Calculated properties

Task: estimate the r2SCAN+rVV10 result for Ta2NbS6 (C2/m).
Answer: net magnetic moment μ 0.00 μB per atom

Q: What does r2SCAN give for Ca2SeS (P-6m2)?
A: The net magnetic moment μ is 0.00 μB per atom.

Q: What does r2SCAN+rVV10 give for KEuI3 (#63)?
A: The net magnetic moment μ is 1.40 μB per atom.

Task: estimate the rSCAN result for cubic SrVO3 (Pm-3m) (+1.5% uniaxial strain along [110]) (remark: doubtful).
Answer: net magnetic moment μ 0.20 μB per atom

Task: estimate the optB86b-vdW result for corundum-type V2O3 (R-3c) (remark: in its own antiferromagnetic order).
Answer: net magnetic moment μ 0.00 μB per atom

Task: estimate the r2SCAN result for MnRh4Ir (#65).
Answer: net magnetic moment μ 0.33 μB per atom

Q: What does r2SCAN+U+rVV10 give for Tl3In3CrBr8 (C2/m)?
A: The net magnetic moment μ is 0.00 μB per atom.

Q: What does r2SCAN give for LaFeRuGe2 (I-4m2)?
A: The net magnetic moment μ is 0.00 μB per atom.